Crystal & Space group & Functional & Result \\
\hline
trigonal ordered In0.75Al0.25P0.25As0.75 & P3m1, no. 156 & PBE+D3(BJ) & volume of the unit cell 212.6 Å³; number of atoms in the cell 8; volume per atom 26.58 Å³ \\
AgCu2VO4 & C2/c & r²SCAN & volume of the unit cell 405.8 Å³; number of atoms in the cell 32 \\